Computed values

LiOsWO6 (space group P42nm)
functional: HSE06
calculated E_g: 1.86 eV